DFT-r2SCAN predicts that Re2Al (I4/mmm, no. 139) has a unit cell volume (6 atoms) of 85.20 Å³.
r²SCAN+D4 gives ZrTe5 (zirconium pentatelluride) (Cmcm, no. 63) a unit cell volume of 825.1 Å³, a number of formula units Z of 4 and a volume per atom of 34.38 Å³.
DFT-r2SCAN gives TlCu3Se2 (C2/m, no. 12) a volume of the conventional unit cell of 472.3 Å³ and a number of atoms in the cell of 24.
DFT-PBEsol gives CsLiSe (P-6m2, no. 187) a unit cell volume of 89.12 Å³, a number of formula units Z of 1 and a volume per atom of 29.71 Å³.
DFT-r2SCAN gives Ruddlesden–Popper Sr4Ru3O10 (Cmce, no. 64) a unit-cell volume of 871.1 Å³ and a number of formula units Z of 4.
DFT (LDA) predicts that Si3CGe2 (P3m1, no. 156) has a unit cell volume of 102.7 Å³ and a number of formula units Z of 1.
r²SCAN+rVV10 gives MoI3 (molybdenum triiodide) (P-62m, no. 189) a unit-cell volume of 287.9 Å³ and a number of atoms in the cell of 8.
DFT-r2SCAN predicts that MoGe2 (Fddd) has a volume of the unit cell (Z = 24) of 1082 Å³.
DFT-r2SCAN predicts that Ti3N4 (I4/mmm) has a conventional cell volume of 143.4 Å³ and a number of atoms in the cell of 14.
DFT-r2SCAN predicts that SrCu4Si (Cmmm) has a volume of the unit cell of 188.4 Å³ and a number of atoms in the cell of 12.
DFT-PBEsol gives ordered LaBr0.5Cl2.5 (Pm, no. 6) a unit-cell volume of 212.2 Å³ and a number of atoms in the cell of 8.
PET-OMat-S (machine-learned potential) gives Hf4Ni7PdSn4 (P-43m, no. 215) a unit cell volume (Z = 1) of 251.8 Å³ and a volume per atom of 15.73 Å³.